Computed values

Ag2ZnIn in Pmmn was studied in a learned potential, quasi-harmonic to first order, at constant pressure, on a structure that the potential relaxed and DFT didn't, where its heat capacity at constant pressure at 300 K by a learned potential equals 102.8 J/(mol K).
scheelite-type BaWO<sub>4</sub> was studied in a learned potential, quasi-harmonic to first order, at constant pressure, without any electrons' part, on a structure that the potential relaxed and DFT didn't, where its heat capacity at constant pressure at 300 K by a learned potential equals 117.0 J/(mol K). Experiment gives it a heat capacity of 133.8 J/(mol K) (298 K).
Al2O3 in R-3c was studied in a learned potential, quasi-harmonic to first order, at constant pressure, on a structure that the potential relaxed and DFT didn't, where its heat capacity at constant pressure at 300 K by a learned potential equals 78.5 J/(mol K). In the lab, it shows a heat capacity of 76.5 J/(mol K) (corundum).
orthorhombic OsSi<sub>2</sub> in Cmce was studied in a learned potential, quasi-harmonic to first order, at constant pressure, without any electrons' part, on a structure that the potential relaxed and DFT didn't, where its heat capacity at constant pressure at 300 K by a learned potential equals 63.0 J/(mol K).
Within a learned potential, quasi-harmonic to first order, at constant pressure, without any electrons' part, on a structure that the potential relaxed and DFT didn't, tetragonal CrGeO<sub>4</sub> in I4<sub>1</sub>md is found to have a heat capacity at constant pressure at 300 K by a learned potential of 104.4 J/(mol K).
Within a learned potential, quasi-harmonic to first order, at constant pressure, without any electrons' part, on a structure that the potential relaxed and DFT didn't, triclinic Ni<sub>6</sub>CoMn<sub>8</sub>O<sub>23</sub>F in P1 is found to have a heat capacity at constant pressure at 300 K by a learned potential of 710 J/(mol K).
orthorhombic MgB<sub>2</sub>S<sub>4</sub> in Imma was studied in a learned potential, quasi-harmonic to first order, at constant pressure, without any electrons' part, on a structure that the potential relaxed and DFT didn't, where its heat capacity at constant pressure at 300 K by a learned potential equals 130.9 J/(mol K).
orthorhombic SrCu<sub>4</sub>Zn<sub>2</sub> in Pnma was studied in a learned potential, quasi-harmonic to first order, at constant pressure, without any electrons' part, on a structure that the potential relaxed and DFT didn't, where its heat capacity at constant pressure at 300 K by a learned potential equals 174.3 J/(mol K).
orthorhombic Ti<sub>3</sub>SiO in Cmcm was studied in a learned potential, quasi-harmonic to first order, at constant pressure, without any electrons' part, on a structure that the potential relaxed and DFT didn't, where its heat capacity at constant pressure at 300 K by a learned potential equals 104.5 J/(mol K).
cubic Mg<sub>3</sub>HfNi<sub>8</sub>Ga<sub>4</sub> in Pm-3m was studied in a learned potential, quasi-harmonic to first order, at constant pressure, without any electrons' part, on a structure that the potential relaxed and DFT didn't, where its heat capacity at constant pressure at 300 K by a learned potential equals 382 J/(mol K).
Within a learned potential, quasi-harmonic to first order, at constant pressure, without any electrons' part, on a structure that the potential relaxed and DFT didn't, tetragonal Lu<sub>2</sub>BiO<sub>2</sub> in I4/mmm is found to have a heat capacity at constant pressure at 300 K by a learned potential of 107.5 J/(mol K).
Within a learned potential, quasi-harmonic to first order, at constant pressure, on a structure that the potential relaxed and DFT didn't, orthorhombic TaPt<sub>3</sub> in Pmmn is found to have a heat capacity at constant pressure at 300 K by a learned potential of 98.0 J/(mol K).
Within a learned potential, quasi-harmonic to first order, at constant pressure, without any electrons' part, on a structure that the potential relaxed and DFT didn't, MgAl6SnSb8 in P-42m is found to have a heat capacity at constant pressure at 300 K by a learned potential of 368 J/(mol K).
Within a learned potential, quasi-harmonic to first order, at constant pressure, without any electrons' part, on a structure that the potential relaxed and DFT didn't, tetragonal Hf<sub>2</sub>Si in I4/mcm is found to have a heat capacity at constant pressure at 300 K by a learned potential of 69.6 J/(mol K).
orthorhombic LiTi<sub>2</sub>N<sub>3</sub> in Immm was studied in a learned potential, quasi-harmonic to first order, at constant pressure, on a structure that the potential relaxed and DFT didn't, where its heat capacity at constant pressure at 300 K by a learned potential equals 110.4 J/(mol K).
Within a learned potential, quasi-harmonic to first order, at constant pressure, without any electrons' part, on a structure that the potential relaxed and DFT didn't, cubic Hf<sub>4</sub>BN<sub>3</sub> in Pm-3m is found to have a heat capacity at constant pressure at 300 K by a learned potential of 156.8 J/(mol K).
cubic Ca<sub>2</sub>Tm<sub>6</sub>CP<sub>6</sub> in Fm-3m was studied in a learned potential, quasi-harmonic to first order, at constant pressure, on a structure that the potential relaxed and DFT didn't, where its heat capacity at constant pressure at 300 K by a learned potential equals 345 J/(mol K).
tetragonal MgIr<sub>2</sub>Zn<sub>5</sub> in P4/mmm was studied in a learned potential, quasi-harmonic to first order, at constant pressure, without any electrons' part, on a structure that the potential relaxed and DFT didn't, where its heat capacity at constant pressure at 300 K by a learned potential equals 192.8 J/(mol K).
hexagonal CaOs<sub>6</sub>Si<sub>4</sub> in P-6m2 was studied in a learned potential, quasi-harmonic to first order, at constant pressure, on a structure that the potential relaxed and DFT didn't, where its heat capacity at constant pressure at 300 K by a learned potential equals 250 J/(mol K).
orthorhombic HfWCo in Imma was studied in a learned potential, quasi-harmonic to first order, at constant pressure, without any electrons' part, on a structure that the potential relaxed and DFT didn't, where its heat capacity at constant pressure at 300 K by a learned potential equals 72.0 J/(mol K).
tetragonal YCo<sub>2</sub>Si<sub>2</sub> in I4/mmm was studied in a learned potential, quasi-harmonic to first order, at constant pressure, without any electrons' part, on a structure that the potential relaxed and DFT didn't, where its heat capacity at constant pressure at 300 K by a learned potential equals 109.5 J/(mol K).
Within a learned potential, quasi-harmonic to first order, at constant pressure, without any electrons' part, on a structure that the potential relaxed and DFT didn't, AgMg2GaTe4 in I-42m is found to have a heat capacity at constant pressure at 300 K by a learned potential of 190.4 J/(mol K).
Within a learned potential, quasi-harmonic to first order, at constant pressure, on a structure that the potential relaxed and DFT didn't, Ba6CeO8 in Fm-3m is found to have a heat capacity at constant pressure at 300 K by a learned potential of 344 J/(mol K).
Within a learned potential, quasi-harmonic to first order, at constant pressure, on a structure that the potential relaxed and DFT didn't, D022 TiAl3 in I4/mmm is found to have a heat capacity at constant pressure at 300 K by a learned potential of 89.2 J/(mol K). Measurements on it find a heat capacity of 98.38 J/(mol K) (298 K).